Computed values

maricite NaMnPO4 | HSE06 | electronic permittivity: 2.79 | refractive index: 1.67 | birefringence: 0.016 | reflectance below the gap: 0.063 | electronic polarisability: 7.14 Å³ per formula unit; vs observed: refractive index 1.684 (natrophilite, olivine type, at 589 nm, greatest principal value, natural mineral)
SrGa4O7 (space group C2/c, No. 15) | r²SCAN | electronic permittivity: 3.11 | ionic permittivity: 6.35 | refractive index: 1.76 | birefringence: 0.039 | reflectance below the gap: 0.076 | electronic polarisability: 16.8 Å³ per formula unit
K2SrBe2F8 (space group R-3m, No. 166) | HSE06 | electronic permittivity: 1.98 | refractive index: 1.41 | birefringence: 0.006 | reflectance below the gap: 0.029 | electronic polarisability: 10.0 Å³ per formula unit
Er(SeO3)F (space group P2_1/c, No. 14) | HSE06 | electronic permittivity: 3.27 | refractive index: 1.81 | birefringence: 0.150 | reflectance below the gap: 0.083 | electronic polarisability: 8.07 Å³ per formula unit
Ti7Sn3O20 (space group Cmmm, No. 65) | r²SCAN (remark: has imaginary modes) | electronic permittivity: 5.93 | refractive index: 2.44 | birefringence: 0.179 | reflectance below the gap: 0.175 | electronic polarisability: 48.6 Å³ per formula unit | highest polar longitudinal frequency: 788 cm-1
Al5P3Se3 (space group Pmm2, No. 25) | HSE06 | electronic permittivity: 6.28 | refractive index: 2.51 | birefringence: 0.008 | reflectance below the gap: 0.185 | electronic polarisability: 37.8 Å³ per formula unit
GdVO3 (space group P-1, No. 2) | r2SCAN+U and HSE06 | electronic permittivity: 4.45 | ionic permittivity: 12.8 | refractive index: 2.11 | birefringence: 0.111 | reflectance below the gap: 0.127 | electronic polarisability: 8.02 Å³ per formula unit
HfNiGe (space group F-43m, No. 216) | HSE06 | electronic permittivity: 17.0 | refractive index: 4.12 | birefringence: 0.000 | reflectance below the gap: 0.371 | electronic polarisability: 9.90 Å³ per formula unit